DFT results

With PBEsol, we obtain for K1 Nb1 O6 W1 in Imma, #74 a volume of the unit cell (Z = 4) of 555.3 Å³.
Calculations on Na2AlCrO4 in P2/m with r²SCAN+U yield a volume of the unit cell (Z = 1) of 78.32 Å³.
Calculations on B4 F34 Ge1 Mg3 Sb4 in R3, #146 with r²SCAN+rVV10 yield a volume of the unit cell (hexagonal axes) of 1776 Å³ and a number of formula units Z of 3.
Calculations on hexagonal Pd2Ge with PBE yield a volume of the unit cell (Z = 3) of 138.9 Å³.
Calculations on Ruddlesden-Popper strontium orthostannate in I4/mmm, #139 with PET-OMat-S (machine-learned potential) yield a volume of the unit cell (14 atoms) of 215.2 Å³.
Calculations on KTaO3 in Pm-3m with BLYP yield a volume of the unit cell of 66.75 Å³ and a number of formula units Z of 1.
Calculations on Ag1 Au3 Cd3 Co1 in P4mm, #99 with WC yield a volume of the unit cell (8 atoms) of 135.7 Å³ and a volume per atom of 16.96 Å³.
Calculations on 4H-SiC in P63mc with LDA yield a volume of the unit cell (Z = 4) of 81.60 Å³ and a volume per atom of 10.20 Å³.
With r²SCAN+rVV10, we obtain for S4 Se2 Ta2 V1 in Cm, #8 a volume of the unit cell of 363.4 Å³ and a number of atoms in the cell of 18.
Calculations on Ge2 Ni1 Ru1 in Pmn2_1, #31 with PBEsol yield a volume of the unit cell of 111.0 Å³ and a number of formula units Z of 2.
With r2SCAN, we obtain for L12 Pt3Ag in Pm-3m, #221 a volume of the unit cell of 62.51 Å³ and a number of atoms in the cell of 4.
Calculations on Be3 Hg2 Se3 Te2 in Cm, #8 with MACE-MPA-0 (machine-learned potential) yield a volume of the unit cell of 481.2 Å³ and a number of atoms in the cell of 20.
Calculations on arsenic in Pm-3m, #221 with MACE-MPA-0 (machine-learned potential) yield a volume of the unit cell (1 atom) of 20.23 Å³.
Calculations on ordered Ga1.5Al0.5NAs in Cmm2, #35 with PET-MAD-S 1.6 (machine-learned potential) yield a volume of the unit cell (16 atoms) of 260.7 Å³ and a volume per atom of 16.29 Å³.
Calculations on Mg1 Ni4 P2 in P4_2/mnm, #136 with r2SCAN yield a volume of the unit cell of 168.4 Å³, a number of formula units Z of 2 and a volume per atom of 12.03 Å³.
Calculations on H5 In1 Mg1 in Immm, #71 with MS0 yield a volume of the unit cell of 167.7 Å³ and a number of atoms in the cell of 14.